Calculated properties

According to HSE06 hybrid DFT, Sr5Ga6O14 (P21/c) has a magnetic moment of 0.00 μB per atom.

According to r2SCAN+rVV10, CsTl2OsCl8 (P2/m) has a magnetic moment of 0.00 μB per atom.

According to r2SCAN meta-GGA, Sc2CoSi2 (C2/m) (remark: the magnetic order is undecided) has a magnetic moment of 0.09 μB per atom.

According to r2SCAN+rVV10, C12H8CoN8 (P-1) has a magnetic moment of 0.00 μB per atom.

According to r2SCAN meta-GGA, Ti3Pd4Zn2 (C2/m) has a magnetic moment of 0.00 μB per atom.

At the r2SCAN+rVV10 level, RbTlAgBr6 (C2) shows a magnetic moment of 0.00 μB per atom.

At the r2SCAN+rVV10 level, Bi2Hf5N4 (P-3m1) shows a magnetic moment of 0.00 μB per atom.

At the r2SCAN+D3 level, hexagonal Mn3Ge (P63/mmc) shows a magnetic moment of 0.64 μB per atom. When Mn3Ge (D0_22, I4/mmm) is measured, the saturation moment per atom is 0.23 μB (298 K, composition Mn3.4Ge).

At the r2SCAN+U level, Li8Mn5O10 (P1) shows a magnetic moment of 0.00 μB per atom.

At the r2SCAN+rVV10 level, MgIn2SnN4 (Pmn21) shows a magnetic moment of 0.00 μB per atom.

According to vdW-DF-cx, Sc5HfMn4 (P4/mmm) has a magnetic moment of 1.16 μB per atom.

According to r2SCAN+U, Li2V12O29 (C2/m) (remark: the magnetic order is undecided) has a magnetic moment of 0.09 μB per atom.

At the AM05 level, MnO2 (Pnnm) (at 4.5 GPa) shows a magnetic moment of 1.00 μB per atom.

According to r2SCAN meta-GGA, ZnTiV2N2 (P63/mmc) has a magnetic moment of 0.00 μB per atom.

At the r2SCAN+rVV10 level, TlCuAmSe3 (Cmcm) shows a magnetic moment of 0.00 μB per atom.

At the r2SCAN meta-GGA level, Rb2CeCu3F12 (Cm) shows a magnetic moment of 0.06 μB per atom.

At the HISS level, Tl4Cr2F2I3Cl3 (C2) shows a magnetic moment of 0.57 μB per atom.

According to r2SCAN meta-GGA, CuGaSeS (Cc) has a magnetic moment of 0.00 μB per atom.

According to r2SCAN+U, NaNiIrF6 (P-31c) has a magnetic moment of 0.22 μB per atom.

According to r2SCAN meta-GGA, Mn2Pd4GaSb (R-3m) has a magnetic moment of 1.11 μB per atom.

According to r2SCAN meta-GGA, BaCa2LaRh (P4/mmm) has a magnetic moment of 0.10 μB per atom.

According to PBEsol+SOC, the (11-20) surface plane of RuNi2Cu2 (R-3m) (slab thickness = 6.4 Å) has a magnetic moment of 0.13 μB per atom.

According to r2SCAN+U+rVV10, α-copper(II) iodate has a magnetic moment of 0.00 μB per atom.

At the AM05 level, the (100) surface plane of MnNbO4 (I-4m2) (slab thickness = 3.9 Å) shows a magnetic moment of 0.67 μB per atom.